Task: estimate the PET-OMat-S (machine-learned potential) result for Pb2BiTaS6 (C2/m).
Answer: cell volume (20 atoms) 508.4 Å³ and volume per atom 25.42 Å³

Task: estimate the SevenNet-l3i5 (machine-learned potential) result for NbW (Pm-3m).
Answer: cell volume (2 atoms) 34.15 Å³

Q: What does PBE give for trigonal Mg3Bi2?
A: The cell volume is 145.5 Å³ and the number of atoms in the cell is 5.

Q: What does PBEsol give for MgYInSiO6 (R3)?
A: The cell volume (hexagonal axes) is 307.2 Å³ and the number of atoms in the cell is 30.

Q: What does r2SCAN give for Au3TaSe4 (P-43m)?
A: The cell volume is 224.7 Å³ and the number of atoms in the cell is 8.

Q: What does r2SCAN give for anti-Ruddlesden–Popper Ca4As2O (I4/mmm)?
A: The cell volume (14 atoms) is 316.4 Å³.

Task: estimate the r2SCAN result for KSb(PO4)2 (R-3).
Answer: cell volume (hexagonal axes, 36 atoms) 503.6 Å³

Task: estimate the PET-OMat-S (machine-learned potential) result for BeAg2SiTe3S (P1).
Answer: cell volume 208.5 Å³, number of atoms in the cell 8 and volume per atom 26.06 Å³

Q: What does r2SCAN give for TiMn2 (P63/mmc)?
A: The cell volume (Z = 4) is 148.5 Å³.

Q: What does r2SCAN give for AuSO4 (I-4)?
A: The cell volume is 159.3 Å³ and the number of atoms in the cell is 12.

Task: estimate the AM05 result for HfTi2Ru2NiGa2Al (Amm2).
Answer: cell volume 266.3 Å³, number of atoms in the cell 18 and volume per atom 14.80 Å³

Task: estimate the r2SCAN result for Pd7CuAu4 (P-1).
Answer: cell volume (12 atoms) 186.6 Å³